First-principles data

- TiCuAl₂ (P4/mmm, No. 123): r2SCAN resistivity at 300 K 16.5 μΩ cm
- Al₄CrO₅(OH)₅ (P2₁/m, No. 11): r2SCAN+rVV10, at 0 K, by one route spontaneous polarisation 0.0 μC/cm²
- cubic RbPbI₃ (Pm3̄m, No. 221): GW (G₀W₀@PBE) calculated band gap 2.10 eV
- KAcNb₂O₆ (P4/mmm, No. 123): phonons alone in r2SCAN, at 300 K mean free path of electrons at 300 K in r2SCAN 7.5 nm
- La₄OTe₄ (P4̄3m, No. 215): r2SCAN+rVV10 volume 30.5 Å³ per atom
- GaAl₂N₃ (P3m1, No. 156): PBEsol lowest optical phonon at the zone centre (negative if imaginary) 144.6 cm⁻¹, mean lattice thermal conductivity at 300 K 130.7 W/(m K), lattice thermal conductivity across the c axis at 300 K 156.9 W/(m K), lattice thermal conductivity along the c axis at 300 K 78.23 W/(m K), mean lattice thermal conductivity at 300 K with a single isotope of each element 137.8 W/(m K)
- Ba₂MgF₆ (Fm3̄m, No. 225): HSE06 calculated least direct gap 8.72 eV
- SrYPt4Si4 (P4mm): r2SCAN density 10.01 g/cm³, cohesive energy 5.80 eV/atom, states at Fermi level 0.41 per eV per atom
- BaGeO₂(OH)₂ (Fdd2, No. 43): r2SCAN formation energy -1.97 eV per atom
- Ga₄B₂P₅Sb (P3m1, No. 156): PBEsol density of states within about 0.4 eV of the Fermi level 0.106 states/eV per atom
- Ba₂TcO₄ (I4/mmm, No. 139): r2SCAN linear response, mean field mean-field Néel temperature by linear response 900 K
- cubic BaF2 (Fm-3m), -3% biaxial strain in the (111) plane, other dimensions held: LDA calculated band gap 6.75 eV [measured: unstrained BaF2 (cubic fluorite, Fm-3m): band gap 11.0 eV]
- PaPtGe (Cm), no spin: r2SCAN density 13.85 g/cm³, cohesive energy 6.28 eV/atom
- Cu₂Te (P3̄m1, No. 164): r2SCAN formation energy 0.25 eV per atom [measured: Cu2Te (phase not stated): formation enthalpy -41.8 kJ/mol (298.15 K)]
- Hg₂GeTe₄ (I4̄, No. 82): r2SCAN volume 33.6 Å³ per atom
- Zn2Sb3I (C2/c): a calculation of effective masses (r2SCAN on HSE06's structure, without spin-orbit coupling) mean hole mass 0.70 mₑ, density-of-states mass of the electrons 0.44 mₑ, electron mass in the lightest direction 0.18 mₑ, electron mass in the heaviest direction 0.52 mₑ, electrons' distance to the next band at their edge 0.75 eV, density-of-states mass of the holes 1.16 mₑ
- tetragonal perovskite PbTiO₃, under an applied pressure of 5 GPa: PBEsol bulk modulus 152 GPa [measured: PbTiO3 (P4mm) at ambient pressure: bulk modulus 81.56 GPa]
- La₂AgIn (Fm3̄m, No. 225): r2SCAN (remark: the magnetic order is undecided) net magnetic moment 0.09 μB per atom
- LiBr₃·2H₂O (P2/m, No. 10): r2SCAN+rVV10 density 2.76 g/cm³, cohesive energy 3.09 eV/atom
- Co₅Os (R32, No. 155): PET-OMat-S (machine-learned potential) transverse speed of sound in a polycrystal 3.113 km/s, elastic Debye temperature 458.5 K
- Cu₂Mn₂GeS₅ (C2, No. 5): r2SCAN largest altermagnetic splitting 0.16 eV, mean altermagnetic splitting 0.034 eV, lead of the best altermagnetic order over the best other 4.6 meV per magnetic atom
- AgGa₅Te₈ (P4̄2m, No. 111): r2SCAN+rVV10 density 5.71 g/cm³, energy above competing phases 6 meV/atom, cohesive energy 3.09 eV/atom
- beta-CoAl, under an applied pressure of 15 GPa: r2SCAN resistivity at 300 K 2.9 μΩ cm [measured: CoAl (Pm-3m) at ambient pressure: resistivity 16.6 μΩ cm]
- 2H-WSSe (P6₃mc, No. 186), isolated sheet, thickness 1 layer: PBE+D3(BJ) cleavage energy 0.60 J/m²
- ScRu2 (Fd-3m): r2SCAN density 8.44 g/cm³, energy above competing phases 44 meV/atom, states at Fermi level 0.80 per eV per atom
- Li₅Co₃H₁₂ (Im3̄m, No. 229): PBE density 2.72 g/cm³, energy above competing phases 32 meV/atom, cohesive energy 2.75 eV/atom, states at Fermi level 0.13 per eV per atom
- SiOBr₂ (P4̄, No. 81): r2SCAN volume 32.8 Å³ per atom
- In₂TaBrF₆ (P3̄, No. 147): HSE06 calculated band gap 2.70 eV
- Na₃AlP₂ (Ibam, No. 72), temperature: 300: Boltzmann equation in r2SCAN mean lattice thermal conductivity in r2SCAN at 300 K 1.57 W/(m K)
- Sc₃Co₄Al (P4/mmm, No. 123): r2SCAN largest atomic moment 1.11 μB, magnetisation 0.00 T, size of the spin polarisation at Fermi level 0.0 %, lead of parallel spins over the best other order -51 meV per magnetic atom
- NbSe₂Br₂ (C2/m, No. 12): r2SCAN+rVV10 free path beyond which half of the heat is carried at 300 K by the Boltzmann equation in r2SCAN 48.0 nm, mean lattice thermal conductivity with one isotope of each element at 300 K by the Boltzmann equation in r2SCAN 3.63 W/(m K), share of the heat-carrying phonons' scattering that is by four-phonon collisions at 300 K by the Boltzmann equation in r2SCAN 7 %, lattice thermal conductivity in r2SCAN with dispersion forces at 300 K in the best direction 6.1 W/(m K)
- LiCuS (P6₃/mmc, No. 194): HSE06 calculated band gap 2.15 eV [measured: LiCuS (phase not stated): optical gap 2.5 eV (forbidden direct transition assumed, sputtered film, optical transmission and reflection)]